Computed values

formula & space group & case & functional & remark & formation energy per atom [eV per atom] & experiment \\
\hline
Zr$_6$Mn$_2$Pt & Immm & - & DFT-r2SCAN & - & -0.23 & - \\
scheelite-type KIO$_4$ & - & - & B3LYP & - & -0.62 & formation enthalpy = -467.2 kJ/mol, or -0.807 eV/atom (298 K) \\
LaCrNbO$_7$ & P2$_1$/c & spin-restricted & r²SCAN+rVV10 & - & -2.78 & - \\
W$_2$P$_3$ & C2/m & - & mBEEF & doubtful: it includes the strain energy of another functional's geometry & -0.28 & - \\